orthorhombic ScPb2NbO6 [Pmm2] was studied in GGA-PBEsol, where its unit cell volume equals 136.5 Å³, its number of formula units Z equals 1 and its volume per atom equals 13.65 Å³.
triclinic PmTaBr8 [P-1] was studied in r2SCAN+rVV10, where its unit cell volume (Z = 4) equals 1333 Å³.
tetragonal Bi2OS2 [P4/nmm] was studied in rev-vdW-DF2, where its unit cell volume (10 atoms) equals 219.9 Å³.
tetragonal MnFeB [P4/mbm] was studied in r²SCAN, where its unit cell volume equals 114.7 Å³ and its number of atoms in the cell equals 12.
monoclinic HfSnS3Se [Cm] was studied in PBE+D3(BJ), where its unit cell volume equals 277.0 Å³ and its number of formula units Z equals 2.
orthorhombic K4SiGeP4 [I222] was studied in SCAN+rVV10, where its unit cell volume equals 544.5 Å³ and its number of formula units Z equals 2.
Within r²SCAN, tetragonal Ca2BiH2 [I4/mmm] is found to have a unit cell volume of 196.1 Å³ and a number of atoms in the cell of 10.
orthorhombic AgScZrSe4 [Imma] was studied in r2SCAN+rVV10, where its unit cell volume equals 698.0 Å³ and its number of formula units Z equals 4.